Task: estimate the r2SCAN+rVV10 result for YPO4·2H2O (space group C2/c, No. 15).
Answer: mean atomic volume 9.5 Å³ per atom

Task: estimate the DFT-r2SCAN result for Sc4InSe6 (scandium indium selenide) (space group Cmcm, No. 63).
Answer: mean atomic volume 23.5 Å³ per atom

Q: What does DFT-r2SCAN give for Ru3Ir5 intermetallic (space group Cmmm, No. 65)?
A: The mean atomic volume is 13.9 Å³ per atom.

Q: What does r2SCAN+rVV10 give for HgZnGa3As3Se2 (space group R3m)?
A: The mean atomic volume is 23.6 Å³ per atom.

Q: What does PET-OMat-S (machine-learned potential) give for HfSe2 (hafnium selenide) (space group Pca21, No. 29)?
A: The mean atomic volume is 23.2 Å³ per atom.

Task: estimate the BEEF-vdW result for BaCo6As2 (space group P4/mmm) (remark: doubtful).
Answer: mean atomic volume 16.0 Å³ per atom

Q: What does r2SCAN+rVV10 give for BaSmAgS3 (space group Cmcm)?
A: The mean atomic volume is 24.6 Å³ per atom.

Task: estimate the DFT-PBEsol result for Zn4MgS4Te (space group R3m, No. 160).
Answer: mean atomic volume 21.5 Å³ per atom